Computed values

| Formula | Symmetry | Theory | Calculated direct gap E$_g$^dir [eV] | Calculated band gap including spin-orbit coupling [eV] |
|---|---|---|---|---|
| C8H12ClN3O | P-1 | HSE06 | 4.73 | 4.65 |